compound & symmetry & functional & result \\
\hline
tetragonal TcCaSrBaO$_6$ & No. 82 & PBEsol & conventional cell volume (Z = 2) 276.5 Å³; volume per atom 13.82 Å³ \\
orthorhombic SnZrS$_3$ & No. 62 & r²SCAN+rVV10 & conventional cell volume (20 atoms) 479.8 Å³ \\
orthorhombic GaAgSSe & No. 24 & LDA & unit-cell volume (16 atoms) 351.6 Å³ \\
monoclinic Ti$_2$SnSe$_6$ & No. 12 & rVV10 & cell volume V (18 atoms) 447.2 Å³ \\
trigonal Au$_3$FrS$_2$ & No. 164 & r²SCAN+SOC & cell volume 184.0 Å³; number of formula units Z 1; volume per atom 30.66 Å³ \\
rutile ZnF$_2$ & - & WC & conventional cell volume 68.14 Å³; number of atoms in the cell 6 \\
trigonal Zn$_4$HgCdTe$_6$ & No. 156 & PBEsol & unit-cell volume (Z = 1) 360.0 Å³ \\
LuKF4 & No. 123 & PBEsol & unit cell volume (Z = 1) 87.64 Å³ \\